Pd9NiCr2 (P4/mmm) was studied in DFT-r2SCAN, where its states at the Fermi level per eV per atom of its element (Cr 3d) equals 1.52, its states at the Fermi level per eV per atom of its element (Ni 3d) equals 2.28 and its states at the Fermi level per eV per atom of its element (Pd 4d) equals 1.23.
Pd2Mg5 (P63/mmc) was studied in DFT-r2SCAN, where its states at the Fermi level per eV per atom of its element (Pd 4d) equals 0.11.
Within DFT-r2SCAN, ZrSi2-type LuGe2 is found to have a states at the Fermi level per eV per atom of its element (Lu 5d) of 0.46, a states at the Fermi level per eV per atom of its element (Lu 4f) of 0.004, a states at the Fermi level per eV per atom of its element (Ge 4s) of 0.027 and a states at the Fermi level per eV per atom of its element (Ge 4p) of 0.29.
Within DFT-r2SCAN, Co3TaTi2 (P4/mmm) is found to have a states at the Fermi level per eV per atom of its element (Ti 3d) of 0.75, a states at the Fermi level per eV per atom of its element (Ta 5d) of 0.96 and a states at the Fermi level per eV per atom of its element (Co 3d) of 0.24.
NiTh2B10 (Pbam) was studied in DFT-r2SCAN, where its states at the Fermi level per eV per atom of its element (Th 6d) equals 0.31, its states at the Fermi level per eV per atom of its element (Th 5f) equals 0.38, its states at the Fermi level per eV per atom of its element (Ni 3d) equals 0.68 and its states at the Fermi level per eV per atom of its element (B 2p) equals 0.13.
Ga3In3ZnGe2 (P-62m) was studied in DFT-r2SCAN, where its states at the Fermi level per eV per atom of its element (Zn 3d) equals 0.011, its states at the Fermi level per eV per atom of its element (In 5s) equals 0.15, its states at the Fermi level per eV per atom of its element (In 5p) equals 0.23, its states at the Fermi level per eV per atom of its element (Ga 4s) equals 0.13, its states at the Fermi level per eV per atom of its element (Ga 4p) equals 0.26 and its states at the Fermi level per eV per atom of its element (Ge 4s) equals 0.061.
Within DFT-r2SCAN, Ir5Ru3 (Pmm2) is found to have a states at the Fermi level per eV per atom of its element (Ru 4d) of 0.90 and a states at the Fermi level per eV per atom of its element (Ir 5d) of 0.87.
Within DFT-r2SCAN, CrZrB4 (Pbam) is found to have a states at the Fermi level per eV per atom of its element (Zr 4d) of 0.42, a states at the Fermi level per eV per atom of its element (Cr 3d) of 0.99 and a states at the Fermi level per eV per atom of its element (B 2p) of 0.085.
Within DFT-r2SCAN, Ga3Y3Si (Imm2) is found to have a states at the Fermi level per eV per atom of its element (Y 4d) of 0.73, a states at the Fermi level per eV per atom of its element (Ga 4s) of 0.013, a states at the Fermi level per eV per atom of its element (Ga 4p) of 0.18 and a states at the Fermi level per eV per atom of its element (Si 3p) of 0.14.
HfZrFe2 (Fm-3m) was studied in DFT-r2SCAN, where its states at the Fermi level per eV per atom of its element (Hf 5d) equals 0.25, its states at the Fermi level per eV per atom of its element (Zr 4d) equals 0.26 and its states at the Fermi level per eV per atom of its element (Fe 3d) equals 0.33.
Within DFT-r2SCAN, Rh5Ni4 (I4/mmm) is found to have a states at the Fermi level per eV per atom of its element (Ni 3d) of 0.87 and a states at the Fermi level per eV per atom of its element (Rh 4d) of 0.90.
Ir3MnY2 (R-3m) was studied in DFT-r2SCAN, where its states at the Fermi level per eV per atom of its element (Y 4d) equals 0.40, its states at the Fermi level per eV per atom of its element (Mn 3d) equals 0.47 and its states at the Fermi level per eV per atom of its element (Ir 5d) equals 0.45.